DFT-r2SCAN gives Au2 Ba6 Ni1 Pd1 [No. 146] a number of electrons in occupied 5p states per Ba atom of 6.0, an occupied Ba 5p band centre relative to EF of -14.22 eV, a number of electrons in occupied 3d states per Ni atom of 9.2, an occupied Ni 3d band centre relative to EF of -1.19 eV, a number of electrons in occupied 4d states per Pd atom of 9.7 and an occupied Pd 4d band centre relative to EF of -2.70 eV.

DFT-r2SCAN gives Beᵢ diffusion in zinc-blende GaP [No. 216] (charge state +2) an E_mig for 3D diffusion of 0.97 eV.

DFT-r2SCAN predicts that Hf1 P1 Sb1 Zr1 [No. 164] has an electronic density of states at the Fermi level N(EF) of 0.23 per eV per atom.

DFT-r2SCAN gives Ca1 Ru1 Si2 [No. 11] a lightness in the CIE L*a*b* color space of 70, a CIELAB red-green coordinate a* of 1, a colour coordinate b* of -1 and a chroma (C*ab) of 1.